Simulation summary

[MACE-MPA-0 (machine-learned potential)] La3Ru2Cu4 (space group C2/m, No. 12): volume of the unit cell = 375.1 Å³, number of atoms in the cell = 18, volume per atom = 20.84 Å³